YO(NO3) (space group Pcca, no. 54), temperature: 300 K by r2SCAN+rVV10 => isochoric heat capacity per unit volume 2.40 MJ/(m³ K)
beta-SrCN2, temperature: 300 K by r2SCAN => isochoric heat capacity per unit volume 1.69 MJ/(m³ K)